We ran GGA-PBEsol on cubic Sr<sub>2</sub>MnSO<sub>6</sub> (Fm-3m) (remark: not the ground state) and found that its cell volume V is 437.5 Å³, its number of atoms in the cell is 40 and its volume per atom is 10.94 Å³.
When orthorhombic In<sub>2</sub>O<sub>3</sub> (diindium trioxide) (Pnma) is calculated with r2SCAN meta-GGA, the volume of the unit cell (Z = 4) is 237.2 Å³.
When tetragonal CaHI (calcium hydride iodide) (P4/nmm) is calculated with r2SCAN+rVV10, the cell volume V (6 atoms) is 140.5 Å³ and the volume per atom is 23.41 Å³.
When orthorhombic Cd<sub>4</sub>SnTe<sub>5</sub> (Immm) is calculated with r2SCAN meta-GGA, the cell volume (Z = 2) is 574.9 Å³ and the volume per atom is 28.75 Å³.
We ran MACE-MPA-0 (machine-learned potential) on orthorhombic GdIr<sub>3</sub>Pt<sub>2</sub> (Cmmm) and found that its conventional cell volume is 215.0 Å³ and its number of atoms in the cell is 12.
We ran r2SCAN+U+rVV10 on Al7Cr3Te14 (P-3) and found that its volume of the unit cell (Z = 2) is 1457 Å³.
When tetragonal ordered ZnS<sub>0.25</sub>Se<sub>0.25</sub>Te<sub>0.5</sub> (P-4m2) is calculated with SevenNet-l3i5 (machine-learned potential), the volume of the conventional unit cell is 205.1 Å³ and the number of atoms in the cell is 8.
When orthorhombic AgIrF<sub>7</sub> (Imma) is calculated with GGA-PBE, the cell volume V is 708.8 Å³ and the number of formula units Z is 4.
When tetragonal Sc<sub>8</sub>Hf (I4/mmm) is calculated with r2SCAN meta-GGA, the conventional cell volume is 445.3 Å³, the number of atoms in the cell is 18 and the volume per atom is 24.74 Å³.
We ran r2SCAN+rVV10 on MgSn5N4 (P2/m) and found that its unit cell volume is 347.2 Å³ and its number of formula units Z is 2.
When monoclinic BaGeS<sub>2</sub> (Pm) is calculated with r2SCAN meta-GGA, the volume of the conventional unit cell is 105.8 Å³ and the number of atoms in the cell is 4.
We ran GGA-PBEsol on In2Ga2MgCdO8 (Cm) and found that its unit cell volume is 343.4 Å³ and its number of formula units Z is 2.
When tetragonal Ta<sub>6</sub>Ir<sub>5</sub>Ru<sub>3</sub>Al<sub>2</sub> (I4mm) is calculated with TM, the conventional cell volume is 484.1 Å³, the number of formula units Z is 2 and the volume per atom is 15.13 Å³.
We ran SevenNet-l3i5 (machine-learned potential) on tetragonal Ba<sub>2</sub>LaO<sub>3</sub>F (P4/nmm) and found that its volume of the conventional unit cell (Z = 2) is 299.8 Å³.
We ran r2SCAN meta-GGA on monoclinic TaTiSi<sub>4</sub> (Cm) and found that its conventional cell volume (12 atoms) is 189.4 Å³.
When hexagonal Ir<sub>3</sub>Si<sub>2</sub> (P-6m2) is calculated with r2SCAN meta-GGA, the volume of the unit cell is 74.95 Å³ and the number of atoms in the cell is 5.
When orthorhombic Mg<sub>6</sub>Rh<sub>5</sub>Ag (Cmmm) is calculated with r2SCAN meta-GGA, the unit cell volume is 363.4 Å³ and the number of atoms in the cell is 24.
We ran r2SCAN meta-GGA on GdBO3 (C2/c) and found that its cell volume V (60 atoms) is 679.2 Å³.
We ran r2SCAN meta-GGA on orthorhombic Fe<sub>4</sub>AlGe (Pmc2<sub>1</sub>) and found that its cell volume V (12 atoms) is 148.9 Å³.
When tetragonal MnRe<sub>3</sub>Ga<sub>4</sub>Si<sub>4</sub> (I4mm) is calculated with GGA-PBEsol, the cell volume is 317.4 Å³ and the number of formula units Z is 2.
When cubic FeBe<sub>2</sub>H<sub>6</sub> (Fm-3m) is calculated with r2SCAN meta-GGA, the unit cell volume (36 atoms) is 186.8 Å³.
When TiTaPtAl5 (Pmm2) is calculated with PET-OMat-S (machine-learned potential), the unit-cell volume is 126.6 Å³, the number of atoms in the cell is 8 and the volume per atom is 15.83 Å³.
When monoclinic MnRh<sub>2</sub>Pd<sub>6</sub> (C2/m) is calculated with r2SCAN meta-GGA (remark: not the ground state), the volume of the unit cell (18 atoms) is 263.4 Å³.
We ran BEEF-vdW on Zr4C (Pm-3m) and found that its conventional cell volume (5 atoms) is 99.02 Å³.